Calculated properties

Q: What does r2SCAN give for Zr5Sn3Si [P63/mcm, #193]?
A: The Fermi-level DOS including spin-orbit effects is 0.52 per eV per atom.

Task: estimate the LDA result for ordered Zn0.5Cd0.25Hg0.25S0.75Se0.25 [Amm2, #38] (remark: doubtful: it includes the strain energy of another functional's geometry).
Answer: heat of formation -0.61 eV per atom

Q: What does HISS give for a neutral barium monovacancy in BaCa2LaCu [P4/mmm, #123] (30-atom cell)?
A: The electronic density of states near the Fermi level (within about 0.4 eV) is 0.852 states/eV per atom.

Q: What does r2SCAN give for ordered Cs0.25K0.5Li0.25Ge0.5Si0.5 [Cmcm, #63]?
A: The mean atomic volume is 31.5 A^3/atom.

Q: What does r2SCAN+rVV10 with HSE06 band edges give for a hexagonal Sc5Si3(10-10)/PbFCl-type NdSF(001) Schottky contact (remark: this method failed a lab check: a barrier's change between two metals on one substrate; 4f levels left out)?
A: The Schottky barrier Φn is -0.37 eV and the Schottky barrier Φp is 2.43 eV.

Q: What does PET-OMat-S (machine-learned potential) give for Zr3CoNi2Si3 [P-62m, #189]?
A: The frequency of the lowest Γ-point optical mode (negative values denote imaginary frequencies) is 141.9 cm⁻¹.

Task: estimate the r2SCAN result for TiRhSn [Cm].
Answer: Kurtz–Perry effective second-harmonic generation coefficient dKP 203 pm/V, max. d_SHG (all polarizations parallel) 367 pm/V and Miller coefficient 0.015 pm/V

Task: estimate the r2SCAN with HSE06 band edges result for Ti on Ta's site in sulvanite-type Cu3TaS4 [P-43m] (in the growth that favours it most) (remark: further charges may be stable).
Answer: formation energy ΔEf with the Fermi level at the center of the bandgap -0.32 eV